With r2SCAN with the coupling to phonons, we obtain for Sc<sub>6</sub>Mg<sub>2</sub>N (space group No. 225) a Sommerfeld constant from r2SCAN with any spin-orbit coupling correction included of 16.14 mJ/(mol K²). With r2SCAN with the coupling to phonons, we obtain for dinickel silicide (space group No. 139) a Sommerfeld constant from r2SCAN with any spin-orbit coupling correction included of 3.10 mJ/(mol K²). Calculations on HfRuP (space group Pnma) with Eliashberg theory (on r2SCAN's linear response, with PBEsol's spin-orbit correction) yield a Sommerfeld constant from r2SCAN with any spin-orbit coupling correction included of 8.50 mJ/(mol K²), an anisotropic Eliashberg Tc with the r2SCAN functional (incl. SOC correction, if any) of 11.6 K, a r2SCAN Fermi-surface spread of the superconducting gap Δ<sub>k</sub>, including any spin-orbit correction of 21 % and a clean-limit London penetration depth (r2SCAN, with any spin-orbit correction) of 101 nm. With r2SCAN with the coupling to phonons, we obtain for ScBe<sub>2</sub>B (space group No. 63) (spin-orbit: if heavy) a Sommerfeld constant from r2SCAN with any spin-orbit coupling correction included of 4.24 mJ/(mol K²). Calculations on V<sub>5</sub>Ga<sub>2</sub>C<sub>3</sub> (space group No. 166) with r2SCAN with the coupling to phonons yield a Sommerfeld constant from r2SCAN with any spin-orbit coupling correction included of 14.17 mJ/(mol K²).